VW [Imma]; DFT (r2SCAN); L* 79; a* (CIELAB colour) 2; CIELAB b* (+ yellow, − blue) -1; CIELAB chroma C* 2
Y2Al3 [Immm]; DFT (r2SCAN); L* 78; a* (CIELAB colour) 0.00; CIELAB b* (+ yellow, − blue) 5; CIELAB chroma C* 5
Y₂CrZnC [P4/mmm]; DFT (r2SCAN); L* 74; a* (CIELAB colour) -2; CIELAB b* (+ yellow, − blue) -1; CIELAB chroma C* 2
La₄PNSe₂ [P2/m]; r2SCAN+rVV10; L* 50; a* (CIELAB colour) -10; CIELAB b* (+ yellow, − blue) -13; CIELAB chroma C* 16
Ba₃MgAg₂ [P4/mmm]; DFT (r2SCAN); L* 70; a* (CIELAB colour) -3; CIELAB b* (+ yellow, − blue) -14; CIELAB chroma C* 14
HfZr₂TiN [P4/mmm]; DFT (r2SCAN); L* 78; a* (CIELAB colour) 0.00; CIELAB b* (+ yellow, − blue) 2; CIELAB chroma C* 2
Ti₂Pt₂In [P4/mbm]; DFT (r2SCAN); L* 80; a* (CIELAB colour) 0.00; CIELAB b* (+ yellow, − blue) 3; CIELAB chroma C* 3
ScNbSnC [P63mc]; DFT (r2SCAN); L* 77; a* (CIELAB colour) -2; CIELAB b* (+ yellow, − blue) 4; CIELAB chroma C* 5